First-principles data

rhombohedral Be<sub>13</sub>C<sub>5</sub>N<sub>2</sub> (space group #160) was studied in r²SCAN, where its unit cell volume (hexagonal axes, Z = 3) equals 408.0 Å³.